TaIr3 in No. 59; PET-OMat-S (machine-learned potential); formation enthalpy -0.6 eV atom⁻¹
fcc silver(100)/stannite Cu2CdGeTe4(001); r²SCAN+rVV10 with HSE06 band edges (remark: this method failed a lab check: a barrier's change between two metals on one substrate); φBn 0.131 eV; φBp 0.394 eV
rhombohedral MgPSe3(0001)/tetragonal copper indium sulfide (101) stack; r²SCAN+rVV10 with HSE06 band edges; valence-band edge of the film above that of the substrate -0.637 eV; conduction-band edge of the film above that of the substrate 1.18 eV
La2MnCo2 in No. 71; r²SCAN + SOC; local orbital moment on Co for spin quantisation along the a axis 0.052 μB
Zn4SeS3 in No. 160; r2SCAN (remark: signs depend on the cell's orientation); Pockels coefficient r33 -2.25 pm/V; Pockels coefficient r22 -1.59 pm/V; Pockels coefficient r51 1.09 pm/V; Pockels coefficient r13 1.09 pm/V
Zr3Cu2Zn in No. 123; r2SCAN; logarithmic volume derivative of the magnetic moment 3.34; bulk modulus 118 GPa
Cu3CdSn2O6 in No. 99; vdW-DF-cx (remark: doubtful: a missing or small moment may come from starting with too little spin, or none); near-Fermi-level density of states (DOS, window half-width ≈ 0.4 eV) 0.266 states/eV per atom
Na2GaAlO4 in No. 82; r2SCAN; occupation n_2p per O atom 5.2; barycentre of the filled part of the O 2p band referenced to the valence band edge Ev -1.42 eV
MnFe2Ni3 in No. 129; PBEsol+DMFT; maximum dynamically screened moment of a d shell in the paramagnetic state 2.763 μB; largest instantaneous d-shell magnetic moment 3.158 μB
Zn3WN4 in I-42m, electrons; r²SCAN + SOC; 600 K Seebeck coefficient when doped to 1e+18 carriers per cubic centimeter -654 μV K⁻¹; 600 K Seebeck coefficient when doped to 1e+19 carriers per cubic centimeter -456 μV K⁻¹; 600 K Seebeck coefficient when doped to 1e+20 carriers per cubic centimeter -264 μV K⁻¹; 600 K Seebeck coefficient when doped to 1e+21 carriers per cubic centimeter -96 μV K⁻¹
HgGeSe in No. 156, Zn at the Hg position (ZnHg), 1 in 9; PBEsol; near-Fermi-level density of states (DOS, window half-width ≈ 0.4 eV) 0.220 states/eV per atom
cubic calcium(111) on a hexagonal Hf5Si3(0001) substrate; r²SCAN+rVV10; work of separation per unit area 1.99 J/m²; closest atomic contact across the interface 3.08 Å; V_CPD -0.0692 eV
Ti3NbV2(PO4)6 in No. 146; r²SCAN+U; C11 232 GPa; C12 113 GPa; C13 93.3 GPa; C33 175 GPa; C44 59.7 GPa; C14 -1.3 GPa
La4AuO4I3 in No. 38; r²SCAN+rVV10 shifted to the HSE06 gap; photon energy hν at the 1 per micron onset of direct absorption 3.39 eV; calculated E_onset − Eg 0.19 eV; photon energy hν at the 10 per micron onset of direct absorption 3.52 eV; α at 589 nm (direct transitions only) 0.00 per μm; ideal solar cell efficiency for a 0.5 μm thick absorber with direct absorption only 1.6 %
Mg2InN in No. 194, start: PBEsol; G₀W₀@PBEsol; inelastic lifetime τ of 2 eV electrons from PBEsol-based G0W0 6.7 fs; electron IMFP at 2 eV from PBEsol-based G0W0 9.5 nm; G0W0/PBEsol hot-hole lifetime at 2 eV 6.3 fs; hole IMFP at 2 eV from PBEsol-based G0W0 2.7 nm; electron IMFP at 5 eV from PBEsol-based G0W0 1.8 nm
BaMg2Sn2 in I4/mmm; r2SCAN; dip position in the reflection spectrum 390 nm; reflectance at the local minimum of the reflection spectrum 49 %